2H-AlAuO₂ (space group P6₃/mmc, #194) / LDA / unit cell volume 85.46 Å³ / number of formula units Z 2
Sc3Ir2Hg3 (space group P-62m) / r2SCAN+SOC / volume of the unit cell 153.7 Å³ / number of atoms in the cell 8
PbSe (space group Cmcm, #63) / r2SCAN+rVV10 / unit cell volume (8 atoms) 227.3 Å³ / volume per atom 28.41 Å³
LiLu₂O₄Rb (space group P-6m2, #187) / r2SCANh / cell volume V 121.2 Å³ / number of formula units Z 1
Ag2SrGeCl6 (space group R3) / r2SCAN / cell volume V (hexagonal axes) 796.7 Å³ / number of formula units Z 3
NiPbZr half-Heusler / r2SCAN / unit cell volume (12 atoms) 237.8 Å³
Th3P4-type N₄Ti₃ (space group I-43d, #220) / r2SCAN / unit cell volume 255.9 Å³ / number of formula units Z 4
Cu₂GaO₄Sc (space group P-3m1, #164) / PET-OMat-S (machine-learned potential) / conventional cell volume 98.06 Å³ / number of atoms in the cell 8 / volume per atom 12.26 Å³